Within r²SCAN+rVV10, SrTl2KBr5 (Cmc2_1) is found to have a formation energy of -1.61 eV per atom.
Within DFT (r2SCAN), ordered Mg3In0.8Ga0.2 (P4/mmm) is found to have an unscreened Drude plasma frequency ħω_p of 7.40 eV, a smallest principal Drude plasma energy ħω_p of 7.22 eV, a lowest plasmon energy of 11.54 eV, a plasmonic quality factor −ε1/ε2 at 633 nm of 1.7, a percentage of solar radiation absorbed by an opaque slab of 17 % and a visible light transmittance of a 10 nm film of 19 %.
Within r²SCAN+rVV10, U3LiRb3S8 (R-3m) is found to have a Js of 0.16 T.
Within DFT (r2SCAN), 1212-type Cu2YSr2TlO7 is found to have a largest local moment of 0.49 Bohr magnetons, a Js of 0.00 T and a ferromagnetic stabilization energy relative to the lowest competing magnetic order of -60 meV per magnetic atom.
The (100) face of Gd2SrO4 (Pnma) (a half layer of Sr termination above O, O and Gd, from the bulk band edges) was studied in hybrid DFT (HSE06), where its valence band maximum below the vacuum level equals 4.77 eV.
K2SmP2S7 (C2) was studied in hybrid DFT (HSE06) (remark: 4f levels left out), where its calculated Eg (direct) equals 3.33 eV.
Within r²SCAN+rVV10 with HSE06 band edges, palladium (111)/tantalum pentoxide (100) is found to have a φBn of 1.18 eV.
Pb2Cs2AsP (R3m) (superlattice with a 2 + 2 repeat) was studied in LAK, where its atomic volume equals 39.2 Å3/atom.
Within r²SCAN+rVV10, a self-localized electron in InBiBa2Se5 (Cmc2_1) (remark: no self-trapped carrier was found) is found to have a stabilisation energy of the self-trapped state of 0.00 eV.
Within PET-OMat-S (machine-learned potential), WPt2Ni (I4/mmm) is found to have a formation energy of -0.25 eV per atom.
Within DFT (r2SCAN), CeCsF5 (Immm) is found to have a hole effective mass along c of 0.81 m_0, an effective hole mass parallel to a of 25 m_0 and a m*h,b of 38 m_0.
Within r²SCAN+U+rVV10, VTl2KCl6 (R-3) is found to have an occupied V 3d band center relative to the valence band maximum of -1.90 eV, a Cl 3p electron count per atom (filled states) of 5.5 and an occupied Cl 3p band center relative to the valence band maximum of -2.31 eV.
The point defect Li_{Zn} in 6H-ZnS (Wyckoff position 2a (0, 0, 0)) was studied in DD-RSH-CAM (remark: further charges may be stable), where its PL FWHM (300 K, electron capture, initial charge 0) equals 0.27 eV.
Within r²SCAN+rVV10, ThSrBr6 (Pmma) is found to have an average on-site IFC (Sr) of 66 N/m, an average on-site IFC (Th) of 141 N/m and an average on-site IFC (Br) of 65 N/m.
Within r²SCAN+rVV10 and r²SCAN, Al4SbAs3 (P-43m) is found to have a peak electromechanical coupling k² of the shear thickness mode of 0.1 %, a maximum effective transverse piezoelectric coefficient e31,f of 0.07 C/m² and a maximum energy harvesting figure of merit of 0.1 GPa.
AlNiGe (F-43m) (at a pressure of 4 GPa) was studied in DFT (LDA) (remark: without LO-TO splitting), where its highest phonon wavenumber at q = 0 (without LO–TO splitting) equals 307 cm^-1.
Within r²SCAN+rVV10, Bi2Ga3 (R-3c) is found to have a 400–700 nm absorption cross section per volume of a sphere in water in the small-particle limit of 10 μm²/μm³ and a 700–1350 nm absorption cross section per volume of a sphere in water in the small-particle limit of 3.4 μm²/μm³.
Within hybrid DFT (HSE06), the point defect Ag_{i} in non-crystalline O-La-Al (20 at.% La and 20 at.% Al, balance O) (remark: this method missed its lab check; a learned potential made the glass; often inside a band) is found to have a SD of vertical charge transition level from E_VBM across defect sites (q: +2 → +3) of 0.22 eV.
Within DFT (r2SCAN), FeB-type LaSi (Pnma) is found to have a total magnetic moment per atom of 0.00 μ_B/atom.
Within PBEsol+D3, Zn3SSe2 (I-4m2) is found to have an atomic volume of 20.6 Å3/atom.
PdMgLa2O6 (P2_1/c) was studied in r²SCAN + spin-orbit coupling, where its r2SCAN gap with SOC equals 2.05 eV.
PtPdBaO6 (P312) was studied in DFT (r2SCAN), where its E above hull equals 85 meV per atom, its cohesive energy per atom equals 4.27 eV per atom, its volumetric mass density equals 6.51 g/cm^3 and its formation energy per atom including spin-orbit coupling equals -1.078 eV per atom.
Within DFT (r2SCAN), InGa4 (I4/mmm) is found to have a lightness (L*) of 92, an a* (CIELAB colour) of 0.00, a b* coordinate in CIELAB colour space of -1 and a CIELAB chroma C* of 1.
Within DFT (r2SCAN), Co7Zn2 (C2/m) is found to have a volumetric mass density of 8.87 g/cm^3, a ΔE vs. competing phases of 65 meV per atom, a cohesive energy per atom of 3.96 eV per atom and an electronic density of states at the Fermi level N(EF) of 0.67 per eV per atom.
Within r²SCAN + spin-orbit coupling, RuMn5V6 (Immm) is found to have a magneto-crystalline anisotropy energy density K_MCA of 0.11 MJ/m³, a MAE of 0.010 meV per magnetic atom and a net spin magnetization of 0.06 T.
Within r²SCAN with HSE06 band edges, the point defect V_{As} in chalcopyrite CdSiAs2 (Δμ at the growth limit of lowest defect ΔHf) is found to have a formation energy at the VBM for charge state +3 of 2.04 eV, a formation energy at the VBM for charge state +2 of 2.00 eV, a formation energy at the VBM for charge state +1 of 1.94 eV, a formation energy at the VBM for charge state 0 of 2.18 eV, a formation energy at the VBM for charge state -1 of 2.66 eV and a formation energy at the VBM for charge state -2 of 4.19 eV.
Within MS1, B substituting for N (next to 4 Ti and 2 Zr) in ZrTi3N4 (I4/mmm) (1 in 16) is found to have a mean density of states in a window of roughly ±0.4 eV centred on EF of 0.375 states/eV per atom.
The point defect C_{P} in ZnSrPF (P4/nmm) (Δμ at the growth limit of lowest defect ΔHf) was studied in r²SCAN with HSE06 band edges (remark: further charges may be stable), where its E_form (EF at midgap) equals 2.62 eV.
ZnTe/GaSb on GaSb(110) was studied in HSE06 + spin-orbit coupling, where its valence band offset of the first layer with respect to the second layer equals -0.782 eV, its calculated band gap of the first layer equals 1.953 eV and its calculated band gap of the second layer equals 0.593 eV. Experimentally, the interface of GaSb with ZnTe has a valence band offset of 0.34 eV (in size, crystalline ZnTe on GaSb(110), photoemission).
In2CaBaI6 (R3) was studied in r²SCAN+rVV10, where its E above hull equals 87 meV per atom, its cohesive energy per atom equals 3.15 eV per atom, its volumetric mass density equals 4.21 g/cm^3 and its formation energy per atom including spin-orbit coupling equals -1.287 eV per atom.
C10H8F3LiN4O (P-1) was studied in DFT (r2SCAN), where its non-SOC r2SCAN band gap equals 3.67 eV.
Within PET-OMat-S (machine-learned potential), SrSbAs (Cmcm) is found to have a formation energy of -0.73 eV per atom.